Crystal  Symmetry  Functional  Lightness in the CIE L*a*b* color space  CIELAB a*  CIE b*  Chroma (C*ab)
La₇Rh₅  C2/m  r²SCAN  77  -1  2  2
Sc₃TiIr₄  P4/mmm  r²SCAN  75  7  5  8